Computed values

crystal & theory & result \\
\hline
MgSiAs2(001)/InGaP2(001) [zincblende (100)] stack, fit 3 & r2SCAN+rVV10 & minimum distance across the interface 2.26 Å \\
Hf5Al3N(10-10)/CdZnTe2(100) [zincblende (110)] stack & r2SCAN+rVV10 & minimum interfacial distance 2.63 Å; interfacial dipole 0.47 eV \\